Simulation summary

With AMSET without the carriers' screening of phonons (r²SCAN's bands fitted to HSE06's, with spin-orbit coupling), we obtain for HgCd2S3 (No. 9) a mobility of electrons at 600 K by AMSET of 88 cm²/(V s), a peak power factor with electrons at 600 K by AMSET of 3.0 μW/(cm K²), a Seebeck coefficient with 10¹⁹ electrons per cm³ at 600 K by AMSET of -159 μV/K, a peak figure of merit with electrons at 600 K for an assumed lattice of 0.16, a mobility of electrons at 600 K by AMSET along the second-best axis of 86 cm²/(V s) and a rate at which polar phonons scatter electrons in the pure crystal at 600 K of 119.3 per ps.